Simulation summary

BiIn2CrO6 (#146) by HSE06 hybrid DFT => size of the largest magnetic moment inside any chromium atomic sphere 2.50 μB
Co2O3F (Cmcm) by HSE06 hybrid DFT => size of the largest magnetic moment inside any cobalt atomic sphere 1.76 μB, size of the largest magnetic moment inside any oxygen atomic sphere 0.17 μB
Co2(OH)3Br (#12) by HSE06 hybrid DFT => size of the largest magnetic moment inside any cobalt atomic sphere 2.66 μB
KMnAlH6 (#187) by HSE06 hybrid DFT => size of the largest magnetic moment inside any manganese atomic sphere 0.66 μB
ZnNi4O5 (#12) by HSE06 hybrid DFT => size of the largest magnetic moment inside any nickel atomic sphere 1.69 μB
La2AgIrO6 (#148) by HSE06 hybrid DFT => size of the largest magnetic moment inside any iridium atomic sphere 0.92 μB
CeMnI6 (#162) by HSE06 hybrid DFT => size of the largest magnetic moment inside any manganese atomic sphere 4.60 μB
Mg14CoAlO16 (#47) by HSE06 hybrid DFT => size of the largest magnetic moment inside any cobalt atomic sphere 1.81 μB